Calculated properties

AmRbS2 (P6_3/mmc); r²SCAN+rVV10; theoretical whole band gap of the insulating spin: 3.62 eV
NaK2As2 (C2/c); r²SCAN+rVV10; theoretical whole band gap of the insulating spin: 1.09 eV
BaMn2Ru4O11 (C2/c); r²SCAN+U; theoretical whole band gap of the insulating spin: 2.03 eV
NpCe2N2Se2 (C2/m); DFT-r2SCAN; theoretical whole band gap of the insulating spin: 2.08 eV
FeCuRb2Se4 (Fddd); r²SCAN+rVV10; theoretical whole band gap of the insulating spin: 1.13 eV